r²SCAN run on KIn(CO3)2 (Pbcn, orthorhombic) finished: density = 3.51 g/cm³, energy above competing phases = 37 meV/atom, cohesive energy = 5.26 eV/atom
r²SCAN run on CaRh6P4 (calcium rhodium phosphide) (P-6m2, hexagonal) finished: density = 8.37 g/cm³, cohesive energy = 5.31 eV/atom, states at Fermi level = 0.474 per eV per atom
r2SCAN+D4 run on I-aurous bromide finished: density = 8.11 g/cm³, energy above competing phases = 20 meV/atom; vs measured: AuBr (phase not stated): density = 7.9 g/cm³
r²SCAN run on caesium aluminate (CsAlO2) (Fd-3m, cubic) finished: density = 4.75 g/cm³, energy above competing phases = -175 meV/atom
r2SCAN+rVV10 run on RbAsCl4 (P-1) finished: density = 2.81 g/cm³, cohesive energy = 2.86 eV/atom
r²SCAN run on NiPS (P2/c, monoclinic) finished: density = 4.33 g/cm³, energy above competing phases = 31 meV/atom, cohesive energy = 4.09 eV/atom
r2SCAN+rVV10 run on rock-salt europium sulphide finished: density = 6.15 g/cm³, energy above competing phases = -527 meV/atom, cohesive energy = 5.23 eV/atom, states at Fermi level = 0.38 per eV per atom; vs measured: density = 5.75 g/cm³ (cubic), cohesive energy = 204.8 kcal/mol (298 K)
r2SCAN+U run on Ca2MnTiO6 (calcium manganese titanium oxide) (P21/c, monoclinic) finished: density = 4.32 g/cm³, energy above competing phases = -7 meV/atom
GGA-PBE run on cubic zirconium monophosphide finished: density = 5.49 g/cm³, energy above competing phases = 46 meV/atom, cohesive energy = 6.22 eV/atom, states at Fermi level = 0.47 per eV per atom; vs measured: density = 5.43 g/cm³ (α, X-ray)
r2SCAN+U run on Li3UO4 (lithium uranium oxide) (Pm-3m, cubic) finished: density = 6.65 g/cm³
r2SCAN+rVV10 run on Al(N3)Cl2 (P-1, triclinic) finished: density = 2.38 g/cm³, energy above competing phases = 294 meV/atom, cohesive energy = 4.20 eV/atom
r2SCAN+rVV10 run on nickel(II) hexacyanoplatinate(IV) (NiPt(CN)6) (Fm-3m, cubic) finished: density = 2.43 g/cm³, energy above competing phases = 388 meV/atom, cohesive energy = 5.80 eV/atom
r²SCAN run on K-Na-Hg-Bi compound KNaHg2Bi2 (P-4m2, tetragonal) finished: density = 7.78 g/cm³, cohesive energy = 1.50 eV/atom, states at Fermi level = 0.139 per eV per atom
r2SCAN+rVV10 run on NaTlGa2S4 (sodium thallium gallium sulfide) (P4/mcc, tetragonal) finished: density = 4.76 g/cm³, energy above competing phases = 35 meV/atom, cohesive energy = 3.65 eV/atom
r²SCAN run on potassium fluoroboratoberyllate (KBe2(BO3)F2) (R-3c, rhombohedral) finished: density = 2.44 g/cm³, energy above competing phases = -26 meV/atom, cohesive energy = 5.81 eV/atom; vs measured: KBe2(BO3)F2 (R32): density = 2.41 g/cm³ (single crystal)
vdW-DF3-opt2 run on orthorhombic perovskite potassium calcium trifluoride finished: density = 2.74 g/cm³, energy above competing phases = -1 meV/atom; vs measured: KCaF3 (Pnma): density = 2.67 g/cm³ (single crystal, laser host, lightly Yb-doped)
r²SCAN run on alpha-cristobalite gallium(III) phosphate finished: density = 3.27 g/cm³, energy above competing phases = 8 meV/atom, cohesive energy = 5.24 eV/atom; vs measured: density = 3.26 g/cm³ (orthorhombic (pseudotetragonal), metastable modification, X-ray density)
r²SCAN run on thallium lead triiodide (TlPbI3) (Cmcm, orthorhombic) finished: density = 6.23 g/cm³, energy above competing phases = -2 meV/atom, cohesive energy = 2.50 eV/atom; vs measured: density = 6.6 g/cm³ (measured density)
r²SCAN run on KCu2GeTe4 (I-42m, tetragonal) finished: density = 5.23 g/cm³, cohesive energy = 2.94 eV/atom, states at Fermi level = 0.589 per eV per atom
r²SCAN run on strontium magnesium niobate (Sr3MgNb2O9) (P-3m1, trigonal) finished: density = 5.32 g/cm³, cohesive energy = 6.24 eV/atom; vs measured: density = 5.378 g/cm³ (hexagonal perovskite, ceramic, X-ray density)
r2SCAN+U run on double perovskite Ba2MnMoO6 (Fm-3m, cubic) finished: density = 6.28 g/cm³
rev-vdW-DF2 run on distrontium copper trioxide (Sr2CuO3) (Immm, orthorhombic) finished: density = 5.47 g/cm³, energy above competing phases = -31 meV/atom, states at Fermi level = 0.12 per eV per atom
r2SCAN+rVV10 run on Li-Sn compound Li5Sn6 (Immm, orthorhombic) finished: density = 5.35 g/cm³, energy above competing phases = 49 meV/atom, cohesive energy = 2.89 eV/atom, states at Fermi level = 0.34 per eV per atom
r²SCAN run on Zr-Be compound ZrBe2 (P6/mmm, hexagonal) finished: density = 4.43 g/cm³, cohesive energy = 4.62 eV/atom, states at Fermi level = 0.56 per eV per atom; vs measured: density = 4.429 g/cm³ (X-ray density)